DFT results

DFT (r2SCAN) predicts that Zr2AgN in Cmcm, no. 63 has a reflectance (λ = 450 nm) of 46 %, a reflectance (λ = 550 nm) of 53 %, a reflectance (λ = 633 nm) of 56 % and a reflectance (λ = 650 nm) of 57 %.
DFT (r2SCAN) gives Ag8GaAl2 in C2/m, no. 12 a reflectance (λ = 450 nm) of 65 %, a reflectance (λ = 550 nm) of 68 %, a reflectance (λ = 633 nm) of 75 % and a reflectance (λ = 650 nm) of 76 %.